Crystal  Functional  Atoms swapped into the seed [%]
Ag deposited on Ag(100) at 300 K at a rate of 0.5 ML/s  PBE hop and exchange barriers with kinetic Monte Carlo  0.0